Calculated properties

## barium scandium tantalum oxide Ba2ScTaO6 in P4/mmm, no. 123
SevenNet-0 (machine-learned potential) results
volume of the unit cell: 144.4 Å³
number of atoms in the cell: 10

## gallium selenide GaSe in I4/mmm, no. 139
r²SCAN+D3(BJ) results
cell volume V (Z = 4): 160.5 Å³